First-principles data

CaPdAu in Imma; DFT-r2SCAN; states at the Fermi level 0.29 per eV per atom
Al2TiSr3O9 in P-3m1, (0001) plane strained biaxially by -1%; DFT-r2SCAN; lattice constant a 5.365 Å; lattice constant c 6.690 Å; density 5.066 g/cm³; mean distance to the nearest neighbour 2.053 Å; shortest distance from Al to its first shell of neighbours 1.890 Å; longest distance from Al to its first shell of neighbours 1.894 Å
Cu2CdSiS4 in I-42m; DFT-r2SCAN; rms displacement at 298 K (Cu, c) 0.129 Å; rms displacement at 298 K (Cu, perpendicular to c) 0.125 Å; rms displacement at 298 K (Cd, c) 0.132 Å; rms displacement at 298 K (Cd, perpendicular to c) 0.113 Å; rms displacement at 298 K (Si, c) 0.083 Å; rms displacement at 298 K (Si, perpendicular to c) 0.084 Å
Ga3Fe7 in C2/m, (5 1 0) slab; DFT-r2SCAN; adsorption energy of COOH by r2SCAN -1.35 eV; adsorption energy of HCOO by r2SCAN -2.02 eV; adsorption energy of COOH less that of HCOO by r2SCAN 0.67 eV
HgMgSi2As4 in Ama2; DFT-r2SCAN; formation energy -0.15 eV per atom
Cu2Au3In in Cmmm; DFT-r2SCAN; volume 16.2 Å³ per atom
AlInN2(110) [wurtzite (10-10)]/MgH2(101) stack; r2SCAN+rVV10; work of separation 1.52 J/m²; shortest distance across 1.72 Å; interface dipole -0.416 eV
Sn2Y6SbSe3 in C2/m; r2SCAN+rVV10; absorption of a small sphere in water (400 to 700 nm) 16 μm²/μm³; absorption of a small sphere in water (700 to 1350 nm) 7.5 μm²/μm³
BaB2O5H2 in P2/c; DFT-r2SCAN; hole mass (along a) 0.80 m_e; hole mass (along c) 8.7 m_e
MgCaGe in P-62m; HSE06 with spin–orbit coupling; undoped conductivity over relaxation time (a, 300 K) 0.0039 ×10¹⁸ per Ω m s; undoped conductivity over relaxation time (a, 600 K) 0.11 ×10¹⁸ per Ω m s; undoped conductivity over relaxation time (a, 900 K) 0.48 ×10¹⁸ per Ω m s; undoped conductivity over relaxation time (c, 300 K) 0.0096 ×10¹⁸ per Ω m s; undoped conductivity over relaxation time (c, 600 K) 0.34 ×10¹⁸ per Ω m s; undoped conductivity over relaxation time (c, 900 K) 1.6 ×10¹⁸ per Ω m s
CsCl-type TcV; DFT-r2SCAN; plasma frequency 5.44 eV; rms Fermi velocity 6.90 ×10⁵ m/s; resistivity times mean free path 12.4 ×10⁻¹⁶ Ω m²
SnHgBa in P63/mmc; r2SCAN+rVV10; shear modulus 26 GPa; Young's modulus 63 GPa